Simulation summary

Calculations on tetragonal LiCd9 in P4/mmm with r²SCAN+SOC yield a volume of the unit cell of 208.8 Å³ and a number of formula units Z of 1.
With LDA, we obtain for monoclinic GeSi3C3Sn in Pm a volume of the unit cell of 108.9 Å³ and a number of atoms in the cell of 8.
Calculations on tetragonal Rh3W in I4/mmm with MACE-MPA-0 (machine-learned potential) yield a volume of the unit cell of 233.0 Å³ and a number of formula units Z of 4.
Calculations on Hf2ZrN4 in Cmcm with r2SCAN yield a volume of the unit cell (Z = 4) of 335.4 Å³.
With r2SCAN, we obtain for tetragonal AlZnZr6 in P4/mmm a volume of the unit cell (8 atoms) of 165.8 Å³.
Calculations on Zn6TeS5 in P31m with LDA yield a volume of the unit cell (12 atoms) of 243.2 Å³ and a volume per atom of 20.26 Å³.
With r²SCAN+rVV10, we obtain for orthorhombic TaCuK2Se4 in Fddd a volume of the unit cell of 1821 Å³ and a number of atoms in the cell of 64.
Calculations on rhombohedral ordered Mg0.5Cd0.25Zn0.25Se in R-3m with RPBE yield a volume of the unit cell (hexagonal axes, 24 atoms) of 534.9 Å³.